DFT results

r²SCAN predicts that Rb2SbSnH (space group P21/m) has a volume of the unit cell (Z = 2) of 353.9 Å³.

r²SCAN gives Na4InBr5 (space group I4/m) a cell volume V (Z = 2) of 574.6 Å³ and a volume per atom of 28.73 Å³.

r²SCAN gives BaZn2(AsO4)2 (space group P21/c) a unit cell volume (52 atoms) of 832.5 Å³.

r²SCAN predicts that SrAu2In2 (space group Pnma) has a conventional cell volume of 496.0 Å³ and a number of formula units Z of 4.

r²SCAN gives CaEuPBr (space group P2/m) a cell volume V (8 atoms) of 225.2 Å³.

HSE gives TlAlO3 (space group Pnma) a conventional cell volume (20 atoms) of 204.6 Å³.

PET-OMAD-S (machine-learned potential) predicts that Ca3Hg2As3P (space group Cm) has a volume of the conventional unit cell (18 atoms) of 407.7 Å³ and a volume per atom of 22.65 Å³.

r²SCAN gives KAg2PS4 (space group I-42m) a cell volume of 362.7 Å³, a number of formula units Z of 2 and a volume per atom of 22.67 Å³.

r²SCAN predicts that RuCo2NiAl2 (space group P3m1) has a conventional cell volume (6 atoms) of 71.10 Å³ and a volume per atom of 11.85 Å³.

r²SCAN gives Co5Pt (space group R-3m) a cell volume (hexagonal axes, 36 atoms) of 418.3 Å³.

rev-vdW-DF2 gives LiCl (space group Pm-3m) a unit cell volume (Z = 1) of 34.60 Å³.

rVV10 predicts that NbCd3 (space group Pm-3m) has a volume of the conventional unit cell of 80.13 Å³ and a number of formula units Z of 1.

r²SCAN predicts that WMoGe2Si2 (space group Cm) has a unit-cell volume of 170.7 Å³ and a number of formula units Z of 2.

GGA-PBEsol predicts that Ta2TiC3 (space group C2/m) has a volume of the conventional unit cell of 255.5 Å³ and a number of atoms in the cell of 24.

r²SCAN predicts that YPdSn (space group P-62m) has a conventional cell volume (9 atoms) of 195.4 Å³.

GGA-PBE gives ScTi2AlGe (space group I4/mmm) a cell volume (Z = 4) of 354.2 Å³.

r2SCAN+U predicts that SrNi4O8 (space group C2/m) has a unit cell volume (26 atoms) of 322.4 Å³ and a volume per atom of 12.40 Å³.

PET-OMat-S (machine-learned potential) predicts that YAlSi (space group P-6m2) has a volume of the conventional unit cell (3 atoms) of 60.37 Å³ and a volume per atom of 20.12 Å³.

GGA-PBEsol gives K2ScF5 (space group P4/mmm) a unit cell volume (Z = 1) of 149.6 Å³.

r²SCAN gives Mg2Hf2SbAs (space group Cmcm) a conventional cell volume of 517.4 Å³, a number of formula units Z of 4 and a volume per atom of 21.56 Å³.

PET-OMat-S (machine-learned potential) predicts that L12 NbZn3 has a unit cell volume (4 atoms) of 61.26 Å³.

PET-OMAD-S (machine-learned potential) predicts that Cu2GeS3 (space group Fdd2) has a volume of the conventional unit cell of 1719 Å³, a number of atoms in the cell of 96 and a volume per atom of 17.90 Å³.

EAM (force field) predicts that fluorite-type Al2Cu (space group Fm-3m) has a conventional cell volume (Z = 4) of 182.1 Å³.

r²SCAN gives In2NP (space group R3m) a unit cell volume (hexagonal axes, Z = 3) of 244.6 Å³ and a volume per atom of 20.39 Å³.